Simulation summary

Q: What does r²SCAN give for Cl9 Cr1 Tl3 W1 (R3m)?
A: The largest atomic moment is 2.77 μB and the magnetisation is 0.19 T.

Task: estimate the r2SCAN+rVV10 result for P2 Th1 (P21/m).
Answer: density 7.36 g/cm³, cohesive energy 5.72 eV/atom and states at Fermi level 0.186 per eV per atom

Q: What does PET-OMat-S+D3(BJ) (machine-learned potential) give for the In(Ga)× defect in Ga1 In2 P3 (Imm2) (30-atom supercell, referenced to the pure elements)?
A: The formation energy is 0.4 eV.

Task: estimate the GGA-PBEsol result for Cd1 Hg1 Se2 (R3m).
Answer: volume 29 Å³ per atom